Compound, Space group, Case, Method, Remark, Result
CrTa4S8, P63/mmc, -, r²SCAN, -, calculated band gap 0.00 eV
rock-salt ScS, Fm-3m, "(110) surface, ending in half a plane of ScS over ScS", r²SCAN, -, surface energy per unit area 0.96 J/m2
Sr2Pd3Si2, C2/m, -, r²SCAN, -, Pd–Si nearest-neighbor distance 2.39 angstrom; Sr–Si nearest-neighbor distance 3.17 angstrom
CaInIrO6, P-31c, -, r²SCAN, -, modulus of rigidity (G) 43.5 GPa; Young's modulus 113 GPa; Poisson's ratio ν 0.30; density 6.11 g/cm3; bulk modulus (K) 82.2 GPa; universal anisotropy factor A_U 0.94
Mn2RhS4, C2/m, -, r²SCAN, -, largest local spin moment inside an integration sphere 3.76 μB
A15 Zr3Au, Pm-3n, -, r²SCAN, -, temperature coefficient of resistivity at 300 K 0.36 % per K; specific electrical resistance at 77 K 8.8 μΩ·cm; resistivity of a 8 nm nanowire along the most favorable of the three axes at 300 K 65 μΩ·cm; current-weighted electron mean free path at 300 K 3.4 nm; Drude momentum relaxation time at 300 K 6.9 fs; electronic thermal conductivity from the Wiedemann–Franz law at 300 K 14 W/mK
Ba5In2Al2IrO13Cl(11-20), P63/mmc, "outermost layer 4 O, subsurface Ba5In2Al2IrO5Cl", r²SCAN, -, calculated surface band gap 0.56 eV
ordered Hg0.5Zn0.5S, I-42d, mobile holes (h⁺), HSE06 with spin–orbit coupling, -, thermoelectric power (TEP) at 900 K with doping of 1e+18 per cubic centimetre 721 uV/K; thermoelectric power (TEP) at 900 K with doping of 1e+19 per cubic centimetre 523 uV/K; thermoelectric power (TEP) at 900 K with doping of 1e+20 per cubic centimetre 327 uV/K; thermoelectric power (TEP) at 900 K with doping of 1e+21 per cubic centimetre 150 uV/K
Pd3AuO6, Cmmm, -, r²SCAN, -, D(E_F) 0.23 per eV per atom
Cs2GaScO4, P2/m, -, r²SCAN, without LO-TO splitting, highest-frequency Γ mode without LO–TO splitting 522 1/cm
BaNiO3, P63mc, -, GGA-PBEsol, -, calculated band gap 1.09 eV
PbPuO5, C2/c, -, r²SCAN, -, energy above the convex hull 228 meV/atom; cohesive energy E_c 4.62 eV per atom; density 7.24 g/cm3; ΔE_f with SOC -1.769 eV per atom